| Crystal | Symmetry | System | Theory | Sommerfeld coefficient γ [mJ/(mol K²)] |
|---|---|---|---|---|
| WV | Pm-3m | - | PBEsol+DMFT | 4.664 |
| TaVNi12In2 | I4/mmm | - | PBEsol+DMFT | 7.14 |
| L21 ScCo2Sn | - | +3% biaxial strain in the (001) plane, other dimensions held | PBEsol+DMFT | 35.492 |
| TiRh4Zn2Ga | P4/mmm | - | PBEsol+DMFT | 4.448 |
| La2Ir2Pd | C2/m | - | PBEsol+DMFT | 7.795 |
| CuNiSb | P4/nmm | on the lattice of RhNiSb | PBEsol+DMFT | 5.211 |
| Mg4Co2Zn3Cd3 | R-3m | 1 + 1 superlattice | PBEsol+DMFT | 27.01 |
| Y2Pt3PdGa2 | P3m1 | - | PBEsol+DMFT | 9.280 |
| AgCo4Ni3 | P3m1 | - | PBEsol+DMFT | 90.72 |
| TiHfB2 | Amm2 | - | PBEsol+DMFT | 5.440 |
| HfTa2Nb2 | - | film with its surfaces parallel to the (0001) planes, about 10 Å thick (on the ordered crystal's own axes), with Ti for the outermost Ta | PBEsol+DMFT | 20.285 |
| Co5Al4Sn | P4/mmm | - | PBEsol+DMFT | 14.26 |
| PrNiB2 | Amm2 | - | PBEsol+DMFT | 9.884 |
| cobalt sulfarsenide (010) (CoAsS) | Pmn21 | 9.1 Å film | PBEsol+DMFT | 3.675 |
| TiMoC | R3m | (11-20) surface, 7.5 Å film | PBEsol+DMFT | 6.720 |
| HfVCN | P-6m2 | - | PBEsol+DMFT | 1.636 |